Calculated properties

Compound, Space group, Theory, Isobaric heat capacity Cp at 300 K (PBEsol) [J/(mol K)]
ScAuGe, P63mc, "PBEsol, quasi-harmonic to first order, at constant pressure, with the electrons' part, if any", 73.2
LaNi2P2, I4/mmm, "PBEsol, quasi-harmonic to first order, at constant pressure, with the electrons' part, if any", 119.5